Simulation summary

We ran DFT-HSE06 on LiK2Sb (R3m) and found that its calculated smallest direct gap is 1.076 eV and its hole mass (harmonic mean over directions) is 0.414 m_e.
We ran DFT-HSE06 on CuErO3 (R-3c) (remark: not the ground state) and found that its net moment is 0.64 μB/atom.
When recoil-free γ-ray resonance absorption by antimony-121 in La4Si2Sb (I-42d) is calculated with DFT-r2SCAN, the isomer shift against InSb (Sb) is 1.15 mm/s, the quadrupole coupling (Sb) is -3.15 mm/s, the field gradient Vzz (Sb) is 7.18 ×10²¹ V/m² and the field gradient's asymmetry (Sb) is 0.00.
When a holmium-for-magnesium substitution in Be2MgS3 (Cc) (in the growth limit that most favours this defect) is calculated with r2SCAN with HSE06 band edges (remark: further charges may be stable), the formation energy with Fermi level at valence band top (charge +1) is -0.97 eV, the formation energy with Fermi level at valence band top (charge 0) is 2.42 eV and the formation energy with Fermi level at valence band top (charge -1) is 6.82 eV.
We ran DFT-r2SCAN on Ga3AgY3Ge2 (P-62m) and found that its states at the Fermi level per eV per atom of its element (Y 4d) is 0.58, its states at the Fermi level per eV per atom of its element (Ag 4d) is 0.11, its states at the Fermi level per eV per atom of its element (Ga 4s) is 0.082, its states at the Fermi level per eV per atom of its element (Ga 4p) is 0.21, its states at the Fermi level per eV per atom of its element (Ge 4s) is 0.023 and its states at the Fermi level per eV per atom of its element (Ge 4p) is 0.24.
We ran PBE0 on ordered AlP0.5As0.5 (R-3m) and found that its calculated smallest direct gap is 1.896 eV.
When ScZrAu2Ga2 (P-6m2) is calculated with DFT-r2SCAN, the plasma frequency is 3.15 eV, the rms Fermi velocity is 3.13 ×10⁵ m/s, the resistivity times mean free path is 18.6 ×10⁻¹⁶ Ω m², the lowest plasma frequency is 2.79 eV, the highest plasma frequency is 3.76 eV and the resistivity times mean free path along best axis is 12.1 ×10⁻¹⁶ Ω m².
When antiperovskite AlSc3C(110) (terminated by a half layer of Sc over ScAlC) is calculated with DFT-r2SCAN, the tensile surface stress averaged over directions is 1.0 N/m.
We ran DFT-r2SCAN on Fe2Ag2Sr3O5Se2 (I4/mmm) and found that its mean phonon frequency (Ag) is 87 cm-1, its mean phonon frequency (Sr) is 126 cm-1, its mean phonon frequency (Fe) is 243 cm-1, its mean phonon frequency (O) is 356 cm-1 and its mean phonon frequency (Se) is 132 cm-1.
When Ti6BaO12 (P-1) is calculated with DFT-HSE06, the sizes of the largest moments within atomic spheres (Ti) is 0.58 μB.
When V4CuO11 (Cm) is calculated with DFT-r2SCAN, the other spins edge below the valence band top is 0.26 eV and the other spins edge above the conduction band bottom is 0.11 eV.
We ran DFT-r2SCAN on YCu2GeSi (I4mm) and found that its volume is 16.1 Å³/atom.